First-principles data

With r2SCAN+rVV10, we obtain for NaGaGeSe4 (space group I-4) a cell volume per atom of 26.5 Å^3/atom. With HSE06, we obtain for C₃H₁₀CuO₈ (space group P-1, #2) a computed band gap E_g of 4.23 eV. With r2SCAN, we obtain for the (100) face of BaFeO₃ (space group I4/mmm, #139) a specific surface energy of 0.94 J m-2. Calculations on Ni₅Pd (space group P4/mmm, #123) with EAM (force field) (remark: without LO-TO splitting) yield a highest Γ-point phonon frequency of 302 cm^-1. Calculations on Al₂SiO (space group I-42d, #122) with r2SCAN+SOC (remark: The undoped crystal's own electrons and holes change the coefficient by 10 μV/K or more up to 10²⁰ per cm³ at 300 K, up to 10²¹ at 600 K and up to 10²¹ at 900 K, and the second set's often at heavier doping and lower temperature too. Those values hang on the overlap, and on giving electrons and holes the same relaxation time. r2SCAN can close a real gap. HSE06 gives these bands no gap) yield an equilibrium electron-hole pair density of the undoped crystal at 300 K of 1.9e+20 per cm³, an equilibrium electron-hole pair density of the undoped crystal at 600 K of 2.1e+20 per cm³ and an equilibrium electron-hole pair density of the undoped crystal at 900 K of 2.5e+20 per cm³. Calculations on Y₃Ni₄B₄C₃ (space group I4/mmm, #139) with r2SCAN yield a 1D u_rms(Y) at 298 K of 0.062 angstrom, a 1D u_rms(Ni) at 298 K of 0.064 angstrom, a 1D u_rms(B) at 298 K of 0.075 angstrom and a 1D u_rms(C) at 298 K of 0.070 angstrom. With r2SCAN, we obtain for Y2Zr2N3 (space group C2/m) an Y 4d PDOS at E_F (states/eV/Y atom) of 0.37, a Zr 4d PDOS at E_F (states/eV/Zr atom) of 0.65 and a N 2p PDOS at E_F (states/eV/N atom) of 0.057. Calculations on Ti₂Fe₃As₂ (space group R3m, #160) with r2SCAN (remark: signs depend on the cell's orientation) yield a piezoelectric coefficient d15 of 3.9 pC/N, a piezoelectric coefficient d22 of 1.9 pC/N, a piezoelectric coefficient d31 of -0.1 pC/N and a piezoelectric coefficient d33 of 0.0 pC/N. Calculations on HfVO₄ (space group P2/c, #13) with r2SCAN+U yield a 1D u_rms(Hf) at 298 K of 0.055 angstrom, a 1D u_rms(V) at 298 K of 0.056 angstrom and a 1D u_rms(O) at 298 K of 0.068 angstrom. Calculations on MgZnSi (space group Pnma, #62) with r2SCAN yield a 11 component of the elastic stiffness tensor in Voigt notation of 142 GPa, a 12 component of the elastic stiffness tensor in Voigt notation of 27.0 GPa, a 13 component of the elastic stiffness tensor in Voigt notation of 47.4 GPa, a 22 component of the elastic stiffness tensor in Voigt notation of 154 GPa, a 23 component of the elastic stiffness tensor in Voigt notation of 59.9 GPa and a 33 component of the elastic stiffness tensor in Voigt notation of 134 GPa. With r2SCAN+rVV10 with HSE06 band edges, we obtain for Cd on Te's site in CdBeTe2 (space group I-42d) (in the growth that favours it most) a formation energy (charge +2, Fermi level at VBM) of 0.66 eV, a formation energy (charge +1, Fermi level at VBM) of 1.56 eV, a formation energy (charge 0, Fermi level at VBM) of 2.67 eV, a formation energy (charge -1, Fermi level at VBM) of 4.39 eV, a formation energy (charge -2, Fermi level at VBM) of 6.74 eV and a formation energy (charge -3, Fermi level at VBM) of 10.05 eV. Calculations on La₂AgZn₆ (space group Fm-3m, #225) with r2SCAN yield a La 5d PDOS at E_F (states/eV/La atom) of 2.02, a La 4f PDOS at E_F (states/eV/La atom) of 0.13, an Ag 4d PDOS at E_F (states/eV/Ag atom) of 0.058 and a Zn 3d PDOS at E_F (states/eV/Zn atom) of 0.014. With PET-MAD-S 1.6+D3(BJ) (machine-learned potential), we obtain for Ca2HfTiO6 (space group I4/m) (at 3 GPa) a cell volume per atom of 11.7 Å^3/atom. Calculations on an Au atom occupying a Ge lattice site (Au_Ge) in beta-MoGe₂ (space group I4/mmm, #139) (sublattice concentration 1/18) with r2SCAN yield a lattice parameter a of 3.320 angstrom, a c-axis lattice parameter of 8.288 angstrom, a doped-site bond distance d_avg, averaged over the 10 nearest neighbours of 2.755 angstrom and a change in average atomic volume of 1.258 %. With HSE06+SOC, we obtain for electron carriers in HgCdTe₂ (space group Cm, #8) a 900 K Seebeck coefficient when doped to 1e+18 carriers per cubic centimeter of -227 μV/K and a 900 K Seebeck coefficient when doped to 1e+19 carriers per cubic centimeter of -122 μV/K. Calculations on La₆Au₂Zn (space group Immm, #71) with r2SCAN yield a Drude plasma frequency of 1.94 eV, a root-mean-square Fermi velocity of 1.92 ×10⁵ m/s, a ρ_0 × λ of 26.9 ×10⁻¹⁶ Ω m², a smallest principal plasma frequency of 1.77 eV, a maximum plasma frequency of 2.10 eV and a ρλ along the most favorable axis of 23.2 ×10⁻¹⁶ Ω m². Calculations on the (110) face of Zn₃(BO₃)₂ (space group P-1, #2) (ZnO termination above ZnO₂, from the bulk band edges) with HSE06 yield a surface ionization potential of 7.98 eV. With HSE06, we obtain for MgSc₂In (space group Fm-3m, #225) a cell volume per atom of 22.3 Å^3/atom. With r2SCAN, we obtain for Ti₃MoIr (space group Cmcm, #63) a cell volume per atom of 15.6 Å^3/atom. With r2SCAN+rVV10 with HSE06 band edges, we obtain for H at an interstitial site (Hᵢ) in RhTe₆I₃ (space group R-3c, #167) (at the chemical potential limit most favorable to the defect) a formation energy (E_F = E_g/2) of 1.53 eV. Calculations on a S atom occupying a F lattice site (S_F) in Na₅Pr₄Si₄O₁₆F (space group I-4, #82) with HSE06 (remark: further charges may be stable; 4f levels left out) yield a (+/3+) level relative to the valence band maximum of 1.57 eV, a (+/3+) level's depth below the conduction band minimum of 4.67 eV, a (-/+) level relative to the valence band maximum of 2.37 eV and a (-/+) level's depth below the conduction band minimum of 3.87 eV. Calculations on Ba₅RhBi₂ (space group Pbam, #55) with r2SCAN+rVV10 yield a principal component of the electric field gradient at the rhodium site of -13.1 ×10²¹ V/m², a Rh-site field-gradient asymmetry parameter of 0.03, a principal component of the electric field gradient at the bismuth site of 12.3 ×10²¹ V/m², a Bi-site field-gradient asymmetry parameter of 0.19, a modulus of the bismuth nuclear quadrupole coupling e²Qq/h of 126 MHz and a highest pure quadrupole resonance frequency of bismuth of 20.9 MHz. With r2SCAN, we obtain for the (10-10) face of NdRe₂ (space group P6₃/mmc, #194) (Nd₂Re termination above 2 Re) a specific surface energy of 1.61 J m-2. With r2SCAN, we obtain for HfTa4W (space group C2/m) a Fermi-level density of states g(E_F) in the presence of SOC of 1.20 per eV per atom and an atomization energy per atom with SOC of 7.24 eV/atom. With PBEsol, we obtain for TiW₂N₃ (space group P6₃mc, #186) (at the lattice parameters of TiNb₂N₃) a computed band gap E_g of 0.00 eV. Calculations on Ag at an interstitial site (Agᵢ) in amorphous AlN (E_F = E_VBM, μ_Ag = E(fcc Ag) per atom, average over sites) with r2SCAN (remark: the same calculation in HSE06 failed its lab check in oxides; a learned potential made the glass) yield a formation energy E^f[X^q] at q = +2 of 2.01 eV, a formation energy E^f[X^q] at q = +1 of 1.70 eV, a formation energy E^f[X^q] at q = 0 of 3.94 eV and a formation energy E^f[X^q] at q = -1 of 6.15 eV. With r2SCAN+U, we obtain for BaCo₂(PO₄)₂ (space group P-3, #147) a linear pressure coefficient of E_g of -6.8 meV/GPa, a computed dE_g/d ln V of 0.54 eV, a computed hydrostatic deformation potential of the lowest direct gap (dE/d ln V) of 0.41 eV, a d(log moment)/d(log volume) of 0.02 and a bulk modulus B of 78.3 GPa. Calculations on CsRbSe (space group F-43m, #216) with PBEsol yield a frequency of the lowest Γ-point optical mode (negative values denote imaginary frequencies) of 66.94 cm^-1, a mean clamped-ion dielectric constant of 3.544, a zero-frequency electronic refractive index (directional average) of 1.883 and a birefringence (n_e − n_o) of 0.000. Calculations on Ba₄GaAs₄ (space group P4₂/nmc, #137) with r2SCAN+rVV10 yield a barycentre of the filled part of the As 4s band referenced to the Fermi energy of -9.36 eV, a number of 4p electrons per arsenic atom in filled states of 4.5 and a barycentre of the filled part of the As 4p band referenced to the Fermi energy of -1.10 eV. With r2SCAN+rVV10, we obtain for C10H8N2O4Zn (space group P-1) a 44 component of the elastic stiffness tensor in Voigt notation of 9.8 GPa, a 55 component of the elastic stiffness tensor in Voigt notation of 11.2 GPa, a 66 component of the elastic stiffness tensor in Voigt notation of 6.1 GPa, a 14 component of the elastic stiffness tensor in Voigt notation of 0.0 GPa, a 15 component of the elastic stiffness tensor in Voigt notation of 4.8 GPa and a 16 component of the elastic stiffness tensor in Voigt notation of -0.1 GPa. With r2SCAN, we obtain for Al2O3 (space group P4/m) a crystallographic density D_x of 3.06 g/cm3, a formation energy ΔE_cp relative to the most competing phases of 138 meV per atom and a cohesive energy per atom of 6.31 eV/atom. When Al2O3 (phase not stated) is measured, the density is 3.97 g/cm³ (298 K, fibers) and the cohesive energy is 6.386 eV per atom (heats of formation). Calculations on AgBi₂RuO₈ (space group Cmmm, #65) with r2SCAN yield a density of states at the Fermi energy of 0.15 per eV per atom.